Calculated properties

compound, space group, case, functional, remark, result
AuBa2Pt2Sr2Zn, P-6m2, superlattice with a 2 + 2 repeat, PET-OMat-S (machine-learned potential), -, isotropic shear modulus μ (Hill approximation) 9.85 GPa; Hill Young's modulus EH 26.69 GPa; elastic stiffness coefficient c11 57.77 GPa; elastic stiffness coefficient c12 35.57 GPa; elastic stiffness coefficient c13 11.20 GPa; elastic stiffness coefficient c33 50.16 GPa
C12H11CdCl2N5O3, P-1, -, r²SCAN+rVV10, -, shear modulus G 7.8 GPa; Young's modulus E 20.3 GPa; Poisson ratio 0.30; ρ_calc 2.06 g/cc; incompressibility K 15.3 GPa; universal anisotropy 5.1
Sb(N3)Cl4, P21/c, -, Boltzmann equation in r²SCAN+rVV10, -, "average frequency-normalised phonon linewidth at 300 K (Boltzmann transport, r2SCAN) 22.47 %"
AgGaHg2S4, I-42m, Sr dopant on an Ag site (SrAg), HSE06, -, donor level (1+/0) above Ev 1.19 eV; donor level (1+/0) below Ec 0.00 eV
face-centered cubic silver(111) grown on orthorhombic Sr2Sn(100), -, -, r²SCAN+rVV10, this method failed a lab check: work of separation, work of separation (WoS) 1.04 J/m^2
Eu2OSc2Sn2, I4/mmm, -, r2SCAN, -, αs (opaque sample) 57 %; visible light transmittance of a 10 nm film 35 %; width of the energy range where the principal components of Re ε differ in sign 0.00 eV; average interband dielectric loss factor ε″ over the 800–2500 nm band 18
CoFe2Ge, P4/mmm, "(100) plane strained biaxially by +1%, remaining dimensions unchanged", PBEsol, without LO-TO splitting, highest optical phonon frequency at Γ 281 cm-1
La3SbO7, Cmcm, -, r²SCAN shifted to the HSE06 gap, -, refractive index for 589 nm light polarised parallel to the a-axis 2.02; refractive index at 589 nm for light polarized along b 2.00; real part of the refractive index for E ∥ c at 589 nm 2.02
CePdZn, P-62m, -, r2SCAN, -, minimum Pd–Zn interatomic distance 2.65 Å; minimum Ce–Pd interatomic distance 2.99 Å
cubic gallium phosphide (100) grown on orthorhombic strontium bismuth tantalate (100), -, -, r²SCAN+rVV10, -, smallest cross-interface atomic separation 1.93 Å; interface dipole 0.27 eV
CoGa5, I4/mcm, -, r2SCAN, -, C11 150 GPa; C12 38.1 GPa; C13 75.5 GPa; C33 228 GPa; C44 29.0 GPa; C66 46.8 GPa
shandite-type Pd3S2Tl2, -, -, r2SCAN, -, palladium 4d density of states at the Fermi energy per eV per palladium atom 0.49; thallium 6s density of states at the Fermi energy per eV per thallium atom 0.24; thallium 6p density of states at the Fermi energy per eV per thallium atom 0.16; sulfur 3p density of states at the Fermi energy per eV per sulfur atom 0.47
Sr3WO6 (tristrontium tungstate), R-3, W-on-Sr antisite (WSr), r²SCAN with HSE06 band edges, further charges may be stable, number of unpaired electrons (q = +4) 0.00; number of unpaired electrons (q = +3) 1
SbSiTe3, R-3, -, r²SCAN+rVV10, -, tellurium 5p occupation number per atom 4.2; VBM-referenced center of mass of the occupied Te 5p partial DOS -2.90 eV
BaGeO6S, Cmcm, -, r2SCAN, -, computed direct band gap 3.26 eV
N4OTi5, I4/m, -, isotropic Eliashberg theory in PBEsol, -, Tc (isotropic Migdal–Eliashberg) 7.5 K
H5KNa2Zn, Immm, -, r²SCAN+D4, without LO-TO splitting, highest optical phonon frequency at Γ 1283 cm-1
amorphous Si0.56Al0.24B0.2O0.73N0.7, -, -, r²SCAN+rVV10, a learned potential made the glass, harmonic heat capacity at 500 K 1.02 J g⁻¹ K⁻¹; harmonic heat capacity at 600 K 1.09 J g⁻¹ K⁻¹
Ag3Ga8Sr3, Immm, -, r2SCAN, -, incompressibility 60 GPa
Br9Cr2NaRb3, P-3m1, -, r²SCAN+U+rVV10, -, Cr local moment 3.26 Bohr magnetons
Si3C5, P-43m, -, r²SCAN+rVV10, -, magnetization M 0.00 μ_B/atom
O7SnTiY2, Imma, valence-band holes, HSE06 with spin–orbit coupling, -, thermoelectric power (TEP) at 600 K with doping of 1e+18 per cubic centimetre 738 μV/K; thermoelectric power (TEP) at 600 K with doping of 1e+19 per cubic centimetre 541 μV/K; thermoelectric power (TEP) at 600 K with doping of 1e+20 per cubic centimetre 351 μV/K; thermoelectric power (TEP) at 600 K with doping of 1e+21 per cubic centimetre 188 μV/K
Ga2O5Pt, C2/m, -, r2SCAN, -, magnetization M 0.00 μ_B/atom
Ga2S2Te2Zn, P1, -, r²SCAN+rVV10, -, E_hull 38 meV atom⁻¹; cohesive energy per atom 3.33 eV/atom; ρ_calc 4.92 g/cc; E_form (SOC) -0.627 eV/atom